At the r2SCAN+U level, MnCr₃(PO₄)₄ in Pm, monoclinic shows a hole effective density of states (Nv) at room temperature of 8.5e+19 cm⁻³, a VB1–VB2 splitting in the spin channel of the VBM of 0.11 eV and an energy distance to the opposite-spin VBM of 0.09 eV.

According to r2SCAN meta-GGA, Ba3CaCuSi6O17 in Ama2 has a hole effective density of states (Nv) at room temperature of 6.9e+20 cm⁻³, a VB1–VB2 splitting in the spin channel of the VBM of 0.00 eV and an energy distance to the opposite-spin VBM of 0.78 eV.

According to r2SCAN+U, K3Ti8O17 in Cm has a hole effective density of states (Nv) at room temperature of 5e+20 cm⁻³ and a VB1–VB2 splitting in the spin channel of the VBM of 2.91 eV.

At the r2SCAN meta-GGA level, Sr₂EuTaO₆ in R-3, rhombohedral shows a hole effective density of states (Nv) at room temperature of 4.7e+20 cm⁻³, a VB1–VB2 splitting in the spin channel of the VBM of 0.00 eV and an energy distance to the opposite-spin VBM of 0.83 eV.

At the r2SCAN+U level, MgCr2Sb2(PO4)4 in P-1 shows a hole effective density of states (Nv) at room temperature of 8.2e+20 cm⁻³, a VB1–VB2 splitting in the spin channel of the VBM of 0.00 eV and an energy distance to the opposite-spin VBM of 1.47 eV.

According to r2SCAN+rVV10, Cs₂PuO₂Br₄ in P2₁/c, monoclinic has a hole effective density of states (Nv) at room temperature of 3.3e+20 cm⁻³, a VB1–VB2 splitting in the spin channel of the VBM of 0.00 eV and an energy distance to the opposite-spin VBM of 0.14 eV.

According to r2SCAN meta-GGA, TlTcF₆ in R-3m, rhombohedral has a hole effective density of states (Nv) at room temperature of 8.8e+20 cm⁻³, a VB1–VB2 splitting in the spin channel of the VBM of 0.00 eV and an energy distance to the opposite-spin VBM of 1.12 eV.

At the r2SCAN+U level, MnCrVO4 in Imma shows a hole effective density of states (Nv) at room temperature of 2.2e+20 cm⁻³, a VB1–VB2 splitting in the spin channel of the VBM of 0.08 eV and an energy distance to the opposite-spin VBM of 0.68 eV.

At the r2SCAN+rVV10 level, TlIn₂NpI₆ in R3, rhombohedral shows a hole effective density of states (Nv) at room temperature of 6.6e+19 cm⁻³, a VB1–VB2 splitting in the spin channel of the VBM of 0.01 eV and an energy distance to the opposite-spin VBM of 0.24 eV.

According to r2SCAN meta-GGA, Eu(CO₃)F in C2, monoclinic has a hole effective density of states (Nv) at room temperature of 7.7e+20 cm⁻³, a VB1–VB2 splitting in the spin channel of the VBM of 0.04 eV and an energy distance to the opposite-spin VBM of 0.24 eV.

According to r2SCAN+rVV10, Rb₂AgNp₃S₈ in P1, triclinic has a hole effective density of states (Nv) at room temperature of 7.1e+19 cm⁻³, a VB1–VB2 splitting in the spin channel of the VBM of 0.08 eV and an energy distance to the opposite-spin VBM of 0.24 eV.

At the r2SCAN meta-GGA level, FrAm(SeO₄)₂ in P-1, triclinic shows a hole effective density of states (Nv) at room temperature of 6.5e+20 cm⁻³, a VB1–VB2 splitting in the spin channel of the VBM of 0.02 eV and an energy distance to the opposite-spin VBM of 2.10 eV.

According to r2SCAN+U, CeYCl5 in P21/m has a hole effective density of states (Nv) at room temperature of 3.6e+20 cm⁻³ and a VB1–VB2 splitting in the spin channel of the VBM of 0.00 eV.

According to r2SCAN+U, NiNbO₄ in I4₁md, tetragonal has a hole effective density of states (Nv) at room temperature of 4.8e+19 cm⁻³, a VB1–VB2 splitting in the spin channel of the VBM of 0.29 eV and an energy distance to the opposite-spin VBM of 0.03 eV.

At the r2SCAN+U level, NaAgFeF6 in P42nm shows a hole effective density of states (Nv) at room temperature of 1e+21 cm⁻³, a VB1–VB2 splitting in the spin channel of the VBM of 0.00 eV and an energy distance to the opposite-spin VBM of 0.50 eV.

According to r2SCAN+U, monoclinic double perovskite Lu₂NiMnO₆ has a hole effective density of states (Nv) at room temperature of 1.5e+20 cm⁻³, a VB1–VB2 splitting in the spin channel of the VBM of 0.00 eV and an energy distance to the opposite-spin VBM of 0.37 eV.

At the r2SCAN+rVV10 level, Rb₃UNp₃S₈ in R-3m, rhombohedral shows a hole effective density of states (Nv) at room temperature of 6.2e+19 cm⁻³, a VB1–VB2 splitting in the spin channel of the VBM of 0.00 eV and an energy distance to the opposite-spin VBM of 2.25 eV.

According to r2SCAN+U, CrTi₂V₃(PO₄)₆ in P1, triclinic has a hole effective density of states (Nv) at room temperature of 1e+21 cm⁻³, a VB1–VB2 splitting in the spin channel of the VBM of 0.07 eV and an energy distance to the opposite-spin VBM of 0.06 eV.

According to r2SCAN meta-GGA, RbAg₂HfF₈ in C2/m, monoclinic has a hole effective density of states (Nv) at room temperature of 3e+20 cm⁻³, a VB1–VB2 splitting in the spin channel of the VBM of 0.67 eV and an energy distance to the opposite-spin VBM of 0.37 eV.